Calculated properties

| Crystal | Symmetry | Functional | Remark | Result |
|---|---|---|---|---|
| Cd2 Hg1 Se3 | I4/mmm, No. 139 | v2-sregTM | - | DOS near EF (about ±0.2 eV) 0.321 states/eV per atom |
| gallium phosphide (110)/zinc germanium phosphide (110) heterojunction | - | r2SCAN+rVV10 | not checked against measurements | band offset VBM(GaP) − VBM(ZnGeP2) -0.13 eV; band offset CBM(GaP) − CBM(ZnGeP2) 0.25 eV |
| C14H15N3OS2 | P-1, No. 2 | r2SCAN+rVV10 | - | Vzz(O) -14.6 ×10²¹ V/m²; asymmetry parameter η of the O EFG tensor 0.24; magnitude of the O quadrupole coupling constant 9.04 MHz; highest ν_NQR(O) 2.68 MHz |
| Zr5Au3B | P63/mcm | r²SCAN | - | spectral extent of optical hyperbolicity 0.00 eV; average interband ε₂ between 800 and 2500 nm 37 |